Calculated properties

Compound & Symmetry & Case & Theory & DOS near E$_F$ (about ±0.4 eV) [states/eV per atom] \\
\hline
hafnium titanium zirconium telluride HfTiZr$_2$Te$_8$ & C2, no. 5 & - & r2SCAN & 0.332 \\
intermetallic Mg$_2$ZnGa$_9$ & P4/mmm, no. 123 & neutral interstitial H atom, 24-atom cell & HSE06 & 0.282 \\
intermetallic HfTaNbAu & I4/mmm, no. 139 & - & LDA (VWN) & 0.870 \\
palladium indium antimonide Pd$_6$InSb & P-6m2, no. 187 & neutral Pd-site vacancy (site 1 of 2), 24-atom cell & HSEsol & 0.306 \\
intermetallic Mg$_2$Au$_3$Ag$_3$ & Immm, no. 71 & Hg-for-Au substitution (14-fold site), 1 in 12 & HSE06 & 0.249 \\
Pb$_2$ZnSnSe$_2$Te$_2$ & P-1, no. 2 & - & PBEsol & 0.202 \\
Ca5MgGa2 & Fmmm & Sr substituting for Ca (14-fold site), 1 in 20 & HSE06 & 0.671 \\
intermetallic Sr$_2$PdZn & R3m, no. 160 & - & HSE06 & 0.542 \\